Task: estimate the r²SCAN with spin-orbit coupling result for tetragonal La2IrAs (I4_1/amd, tetragonal).
Answer: E_inv (r2SCAN, negative for inverted bands) 0.68 eV

Q: What does r²SCAN with spin-orbit coupling give for BaPb2Bi2Sb2 (R-3m)?
A: The E_inv (r2SCAN, negative for inverted bands) is -1.01 eV.

Q: What does r²SCAN with spin-orbit coupling give for rhombohedral SrSn2P2 (R-3m, rhombohedral)?
A: The E_inv (r2SCAN, negative for inverted bands) is 0.11 eV.

Task: estimate the r²SCAN with spin-orbit coupling result for tetragonal Hg2GeSe4 (I-4, tetragonal).
Answer: E_inv (r2SCAN, negative for inverted bands) 0.77 eV

Task: estimate the r²SCAN with spin-orbit coupling result for trigonal Li2BaSrBi2 (P-3m1, trigonal).
Answer: E_inv (r2SCAN, negative for inverted bands) 0.60 eV

Q: What does r²SCAN with spin-orbit coupling give for defect chalcopyrite ZnIn2Te4?
A: The E_inv (r2SCAN, negative for inverted bands) is 1.13 eV.

Task: estimate the r²SCAN with spin-orbit coupling result for trigonal CaPb2Po3 (P-3m1, trigonal).
Answer: E_inv (r2SCAN, negative for inverted bands) -0.16 eV

Task: estimate the r²SCAN with spin-orbit coupling result for tetragonal BaCdSb2 (I4/mmm, tetragonal).
Answer: E_inv (r2SCAN, negative for inverted bands) 0.35 eV

Q: What does r²SCAN with spin-orbit coupling give for orthorhombic K2ZnSn (Cmcm, orthorhombic)?
A: The E_inv (r2SCAN, negative for inverted bands) is 0.75 eV.

Task: estimate the r²SCAN with spin-orbit coupling result for Hf2Ru3As2 (R3m).
Answer: E_inv (r2SCAN, negative for inverted bands) -0.57 eV

Task: estimate the r²SCAN with spin-orbit coupling result for Cd2PbAs2 (P-3m1).
Answer: E_inv (r2SCAN, negative for inverted bands) 0.03 eV

Q: What does r²SCAN with spin-orbit coupling give for alpha-GaGeTe?
A: The E_inv (r2SCAN, negative for inverted bands) is 0.48 eV.

Q: What does r²SCAN with spin-orbit coupling give for trigonal GeAsTe (P-3m1, trigonal)?
A: The E_inv (r2SCAN, negative for inverted bands) is -0.97 eV.

Q: What does r²SCAN with spin-orbit coupling give for tetragonal PbMgAu2S4 (I-4, tetragonal)?
A: The E_inv (r2SCAN, negative for inverted bands) is -0.29 eV.

Q: What does r²SCAN with spin-orbit coupling give for rhombohedral Na4HgBi2 (R-3m, rhombohedral)?
A: The E_inv (r2SCAN, negative for inverted bands) is 0.15 eV.

Q: What does r²SCAN with spin-orbit coupling give for rhombohedral TlTe (R-3m, rhombohedral)?
A: The E_inv (r2SCAN, negative for inverted bands) is -0.72 eV.